Calculated properties

With r2SCAN with HSE06 band edges, we obtain for TaNi2/AlGaAs2(001) (remark: this method failed its lab check) an Ec − EF at the interface of 0.94 eV and an EF − Ev at the interface of 0.80 eV. With r2SCAN with HSE06 band edges, we obtain for Tl on In2AsP(110) (remark: this method failed a lab check: a barrier's change between two contacts on one III–V crystal; this method failed a lab check: a barrier's change between two nitrides or other such compounds on Si or Ge) an Ec − EF at the interface of 0.05 eV and an EF − Ev at the interface of 0.70 eV. Calculations on Sc/In2AsP(001) with r2SCAN with HSE06 band edges (remark: this method failed a lab check: a barrier's change between two contacts on one III–V crystal; this method failed a lab check: a barrier's change between two nitrides or other such compounds on Si or Ge) yield an Ec − EF at the interface of -0.269 eV and an EF − Ev at the interface of 1.02 eV. With r2SCAN+rVV10 with HSE06 band edges, we obtain for Pt(001) on TeO2(101) (paratellurite structure) an Ec − EF at the interface of 2.12 eV. With r2SCAN+rVV10 with HSE06 band edges, we obtain for In(101) on top of Sr-terminated SrHfO3(101) an Ec − EF at the interface of 2.26 eV. Calculations on stannite-type Cu2CdGeTe4(001) with a face-centered cubic Pd(100) overlayer with r2SCAN+rVV10 with HSE06 band edges (remark: this method failed a lab check: a barrier's change between two metals on one substrate) yield an Ec − EF at the interface of 0.362 eV and an EF − Ev at the interface of 0.163 eV. Calculations on Im-3m Nb(110) on Fm-3m CeO2(110) with r2SCAN+rVV10 with HSE06 band edges (remark: this method failed a lab check: a barrier's change between two metals on one substrate) yield an Ec − EF at the interface of 0.686 eV and an EF − Ev at the interface of 2.79 eV. With r2SCAN with HSE06 band edges, we obtain for NiGe/InGaP2(110) (remark: this method failed a lab check: a barrier's change between two contacts on one III–V crystal; this method failed a lab check: a barrier's change between two nitrides or other such compounds on Si or Ge) an Ec − EF at the interface of 0.740 eV and an EF − Ev at the interface of 0.994 eV. Calculations on Os/GaN(0001) with r2SCAN with HSE06 band edges (remark: this method failed its lab check) yield an Ec − EF at the interface of 1.97 eV and an EF − Ev at the interface of 1.18 eV. With r2SCAN+rVV10 with HSE06 band edges, we obtain for P4/nmm ZrSiS(001) on Ama2 Sr2GeSe4(100) (remark: this method failed a lab check: a barrier's change between two metals on one substrate) an Ec − EF at the interface of 1.76 eV and an EF − Ev at the interface of 0.88 eV. Calculations on TiSi/GaN(10-10) with r2SCAN with HSE06 band edges (remark: this method failed its lab check) yield an Ec − EF at the interface of 0.41 eV and an EF − Ev at the interface of 2.74 eV. With r2SCAN+rVV10 with HSE06 band edges, we obtain for hexagonal InGaO3(0001) with a bct In(101) overlayer (remark: this method failed a lab check: a barrier's change between two metals on one substrate) an Ec − EF at the interface of 0.511 eV and an EF − Ev at the interface of 2.79 eV. Calculations on orthorhombic SrZrO3(010) with a body-centered cubic V(100) overlayer with r2SCAN+rVV10 with HSE06 band edges (remark: this method failed a lab check: a barrier's change between two metals on one substrate) yield an Ec − EF at the interface of 1.40 eV and an EF − Ev at the interface of 3.90 eV. With r2SCAN with HSE06 band edges, we obtain for MgB2/Si(110) (remark: this method failed its lab check) an Ec − EF at the interface of 0.67 eV and an EF − Ev at the interface of 0.45 eV. With r2SCAN with HSE06 band edges, we obtain for Be on In2AsP(110) (remark: this method failed a lab check: a barrier's change between two contacts on one III–V crystal; this method failed a lab check: a barrier's change between two nitrides or other such compounds on Si or Ge) an Ec − EF at the interface of -0.43 eV and an EF − Ev at the interface of 1.18 eV. Calculations on Fm-3m NdSb(100) on F-43m AlSb(110) with r2SCAN+rVV10 with HSE06 band edges (remark: this method failed a lab check: a barrier's change between two metals on one substrate; 4f levels left out) yield an Ec − EF at the interface of 0.655 eV and an EF − Ev at the interface of 0.899 eV.